DFT results

formula & space group & case & theory & δ(Sb) relative to InSb [mm/s] & quadrupole coupling eQV_zz at the Sb site [mm/s] & principal component of the electric field gradient at the antimony site [×10²¹ V/m²] & electric field gradient asymmetry η at the antimony nucleus \\
\hline
orthorhombic Rh₂Sb & Pnma & 121Sb Mössbauer spectrum & r2SCAN & 2.79 & -4.61 & 10.5 & 0.52 \\
rhombohedral Pd₂Sn₄Sb & R3̄m & 121Sb Mössbauer spectrum & r2SCAN & -2.62 & -5.75 & 13.1 & 0.00 \\
triclinic TiNbSbO₆ & P1̄ & 121Sb Mössbauer spectrum & r2SCAN & -5.23 & 15.53 & -35.4 & 0.35 \\
monoclinic Ni₈Ge₂Sb & C2/m & 121Sb Mössbauer spectrum & r2SCAN & 3.12 & 4.26 & -9.71 & 0.05 \\
Y6PdSb2 & P-62m & 121Sb Mössbauer spectrum & r2SCAN+rVV10 & 1.74 & 1.41 & -3.22 & 0.00 \\
tetragonal Sr₂CaSbN & P4/mmm & 121Sb Mössbauer spectrum & r2SCAN+rVV10 & 1.66 & 3.75 & -8.56 & 0.00 \\